r²SCAN+rVV10 with HSE06 band edges run on Cs₂Ac₂ZrSe₆ (space group C2/m, No. 12), Va(Se) defect, Wyckoff 8j, x = 0.21, y = 0.15, z = 0.69 (remark: further charges may be stable) finished: transition level above valence band (+2/+1) = 1.81 eV, transition level below conduction band (+2/+1) = 0.88 eV